First-principles data

Within HSE06 hybrid DFT, LaAu4 (space group I4/mmm) is found to have a unit-cell volume of 218.0 Å³ and a number of formula units Z of 2.

C18H12Br2F4N2 (space group P-1, No. 2) was studied in r2SCAN+rVV10, where its unit cell volume (38 atoms) equals 429.4 Å³.

Within r2SCAN meta-GGA, perovskite SrBiO3 is found to have a unit-cell volume of 309.6 Å³ and a number of atoms in the cell of 20.

chalcopyrite copper indium sulfide (space group I-42d, No. 122) was studied in vdW-DF2, where its volume of the conventional unit cell equals 380.9 Å³ and its number of atoms in the cell equals 16.

SrIn2O4 (strontium indate) (space group Ama2, No. 40) was studied in SevenNet-0 (machine-learned potential), where its volume of the unit cell (28 atoms) equals 512.7 Å³.

LiNi (space group P-6m2) was studied in DFT (PBEsol), where its volume of the unit cell (Z = 1) equals 21.76 Å³.

α-antimony trioxide was studied in r2SCAN meta-GGA, where its unit cell volume (Z = 16) equals 1444 Å³ and its volume per atom equals 18.05 Å³.

Within HSE06 hybrid DFT, Mg2Cd2TeSe3 (space group Cm, No. 8) is found to have a cell volume (32 atoms) of 935.6 Å³ and a volume per atom of 29.24 Å³.